Simulation summary

1. NiAl(110)/YF3(001): r2SCAN+rVV10 (remark: this method failed a lab check: a work of adhesion's change between two substrates) work of separation 0.65 J m⁻², min(W_sep, 2γ_metal) 0.65 J m⁻², contact angle (CA) 132 degrees
2. SrNiIn (Pnma): HSE06 electronic density of states near the Fermi level (within about 0.4 eV) 0.491 states/eV per atom
3. BaIr2Ga2 (Fddd): r²SCAN imaginary part of the dielectric constant due to interband transitions at 0.5 eV 55, imaginary part of the dielectric constant due to interband transitions at 0.75 eV 37, imaginary part of the dielectric constant due to interband transitions at 1 eV 25, imaginary part of the dielectric constant due to interband transitions at 1.25 eV 20, imaginary part of the dielectric constant due to interband transitions at 1.5 eV 21, imaginary part of the dielectric constant due to interband transitions at 2 eV 17
4. Ag4InP10 (R3m): r²SCAN orbital-resolved DOS at EF for Ag 4d (eV⁻¹ per Ag atom) 0.17, orbital-resolved DOS at EF for In 5s (eV⁻¹ per In atom) 0.19, orbital-resolved DOS at EF for In 5p (eV⁻¹ per In atom) 0.39, orbital-resolved DOS at EF for P 3p (eV⁻¹ per P atom) 0.33
5. CsAcSe2 (R-3m): r2SCAN+rVV10 ΔE_hull 0.0 meV/atom, atomization energy per atom 4.61 eV per atom, D_calc 5.63 g/cm^3, heat of formation with spin-orbit effects included -2.101 eV per atom
6. CdEr3N (Pm-3m): MACE-MPA-0 (machine-learned potential) (remark: without LO-TO splitting) highest Γ-point phonon frequency 277 cm-1
7. CdMgSe2 (P3m1), under +3.6% shear between [11-20] and [1-100]: r²SCAN average nearest-neighbor distance 2.597 Å, distance from magnesium to the closest atom in its first coordination shell 2.574 Å, longest Mg bond length in the first coordination shell 2.600 Å
8. Pt(111)/Li2O(110): r2SCAN+rVV10 equilibrium interfacial distance d0 2.30 Å